{"compound": "Ta3Rh5", "space_group": "Cmmm", "system": "+1.6% biaxial strain parallel to (001)", "method": "hybrid DFT (HSE06)", "lowest q = 0 optical phonon frequency ν_opt (minus sign if imaginary) [cm^-1]": 104.5}
{"compound": "CuNiO2", "space_group": "C2/m", "system": "-1% biaxial strain parallel to (001)", "method": "DFT (PBEsol)", "lowest q = 0 optical phonon frequency ν_opt (minus sign if imaginary) [cm^-1]": 121.9}
{"compound": "MgGa2SiN4", "space_group": "I-42m", "system": "at p = 3 GPa", "method": "r2SCAN+D3(BJ)", "lowest q = 0 optical phonon frequency ν_opt (minus sign if imaginary) [cm^-1]": 215.8, "average electronic part of the relative permittivity": 4.722, "directionally averaged long-wavelength refractive index": 2.173, "double refraction (ne − no)": 0.017}
{"compound": "K2CaMgAs2", "space_group": "P-4m2", "method": "vdW-DF3-opt1", "lowest q = 0 optical phonon frequency ν_opt (minus sign if imaginary) [cm^-1]": 79.84}
{"compound": "ScZrIr2", "space_group": "P4/mmm", "method": "DFT (PBEsol)", "lowest q = 0 optical phonon frequency ν_opt (minus sign if imaginary) [cm^-1]": 84.68}
{"compound": "Mg5TeSe4", "space_group": "Immm", "method": "MACE-MPA-0 (machine-learned potential)", "lowest q = 0 optical phonon frequency ν_opt (minus sign if imaginary) [cm^-1]": 55.73}
{"compound": "TiTa2Nb3", "space_group": "P4/mmm", "method": "HISS", "lowest q = 0 optical phonon frequency ν_opt (minus sign if imaginary) [cm^-1]": 50.31}
{"compound": "Ba2Cl5", "space_group": "Ibam", "method": "PET-MAD-S 1.6 (machine-learned potential)", "lowest q = 0 optical phonon frequency ν_opt (minus sign if imaginary) [cm^-1]": 59.71}